Computed values

We ran r2SCAN+rVV10 on SnAu$_{2}$Cs$_{2}$S$_{4}$ (space group Fddd) and found that its density ρ is 5.66 g/cm^3, its ΔE vs. competing phases is -35 meV per atom and its cohesion energy is 3.61 eV atom⁻¹.